Simulation summary

| Formula | Space group | System | Theory | Electronic specific-heat coefficient γ [mJ/(mol K²)] |
|---|---|---|---|---|
| VIrSb | F-43m | at 2.5 GPa | PBEsol+DMFT | 19.500 |
| Ta2Mo2S7Se | P3m1 | - | PBEsol+DMFT | 15.10 |
| triclinic La3RhC4 | P-1 | - | PBEsol+DMFT | 4.568 |
| orthorhombic Hf2TiCrN4 | Imma | - | PBEsol+DMFT | 26.048 |
| tetragonal Cr7Pb | I4/mmm | - | PBEsol+DMFT | 36.816 |
| Rh3NiGa2 | P-3m1 | +2.25% shear strain between [0001] and [11-20] | PBEsol+DMFT | 26.682 |
| monoclinic RhCoNi2Pt2 | Cm | - | PBEsol+DMFT | 85.86 |
| cubic RuPtPdCu | F-43m | on the lattice of FePtPdCu | PBEsol+DMFT | 30.832 |
| tetragonal RuCu8 | I4/mmm | on the lattice of RuNi8 | PBEsol+DMFT | 15.750 |
| monoclinic CoCuAl(100) surface | P21/m | 3.8 Å film | PBEsol+DMFT | 68.49 |
| trigonal WHfNbO6 | P312 | on the lattice of WHfTiO6 | PBEsol+DMFT | 29.097 |
| tetragonal Zr8Rh | I4/mmm | - | PBEsol+DMFT | 32.004 |